tetragonal Pb3ZrTi2O9 [P4mm, No. 99]
functional: SevenNet-l3i5 (machine-learned potential)
remark: doubtful: it relaxed to a cell whose proportions differ from the given one's by over 8%
unit cell volume (Z = 1): 217.5 Å³